Computed values

According to r2SCAN, Na3Ce2SmS6 (space group C2/m) has a formation energy per atom of -2.10 eV per atom.
According to r²SCAN+rVV10, trigonal SnTe<sub>2</sub> (space group #164) has a formation energy per atom of -0.14 eV per atom.
At the PBE level, tetragonal NaYTe<sub>4</sub>O<sub>10</sub> (space group #133) shows a formation energy per atom of -1.55 eV per atom.
According to r2SCAN, monoclinic BaSrBi<sub>2</sub>O<sub>6</sub> (space group #8) has a formation energy per atom of -2.02 eV per atom.
According to r2SCAN, Sc2ZnIn5 (space group Amm2) has a formation energy per atom of -0.32 eV per atom.
At the HSE06 level, Pb2SnSTeSe (space group Cm) (remark: doubtful: it includes the strain energy of another functional's geometry) shows a formation energy per atom of -0.44 eV per atom.
At the r2SCAN level, monoclinic V<sub>5</sub>W<sub>7</sub> (space group #12) shows a formation energy per atom of -0.08 eV per atom.
According to HSE06+D3, Ge5Te6 (space group R-3m) has a formation energy per atom of -0.07 eV per atom.